{"compound": "InGaN₂", "space_group": "Pmc2₁", "method": "HSE06 with spin–orbit coupling", "undoped Seebeck coefficient at 900 K in the density-of-states scattering model [μV K⁻¹]": -878}